DFT results

Task: estimate the r2SCANh result for CdAl4P4Se (Cm).
Answer: net moment 0.00 μB/formula unit

Task: estimate the r2SCAN+U result for chromium vanadate (Cmmm).
Answer: net magnetic moment 3.0 μB/formula unit

Q: What does r²SCAN give for CoNiRu (P3m1) (remark: another spin order may be lower)?
A: The magnetic moment is 3.02 μB/formula unit.

Task: estimate the r²SCAN result for K$_4$O$_5$Pu (P-1).
Answer: magnetic moment per formula unit 2.0 μB

Q: What does r2SCAN+rVV10 give for CuPt-ordered AsIn$_2$Sb?
A: The magnetic moment is 0.00 μB/formula unit.

Task: estimate the r2SCAN+rVV10 result for F$_3$NRe (I-4).
Answer: magnetic moment 0.00 μB/formula unit

Task: estimate the HSE06 result for P$_4$Y$_5$ (I4/m).
Answer: magnetic moment 0.00 μB/formula unit

Q: What does HSE06 give for Ag$_3$Ca$_4$Co$_2$CuO$_4$S$_4$ (C222) (remark: doubtful; another spin order may be lower)?
A: The total magnetic moment is 5.89 μB per formula unit.

Task: estimate the r2SCAN+rVV10 result for GeIn$_4$Te$_4$ (I-4).
Answer: net magnetic moment 0.00 μB/formula unit

Task: estimate the WC result for CsMoO$_6$S (P312).
Answer: total magnetic moment 0.48 μB per formula unit

Q: What does PBE give for CdCrF$_4$ (I4/mcm)?
A: The total magnetic moment per formula unit is 4.00 μB.

Task: estimate the PBEsol result for MnCoF4 (Cmmm) (remark: other calculations of this phase find no net moment).
Answer: magnetic moment per formula unit 2.00 μB

Task: estimate the r2SCAN+rVV10 result for HgZn4Te5 (R3m).
Answer: total magnetic moment per formula unit 0.00 μB

Task: estimate the r²SCAN result for half-Heusler MgPdSb (F-43m).
Answer: net magnetic moment 0.00 μB per formula unit

Task: estimate the r²SCAN result for Al$_2$O$_6$SrTh (I4/mmm).
Answer: magnetic moment per formula unit 0.00 μB

Task: estimate the r2SCAN+rVV10 result for FeMgMnV (P4/nmm) (remark: doubtful; another spin order may be lower).
Answer: magnetic moment per formula unit 4.20 μB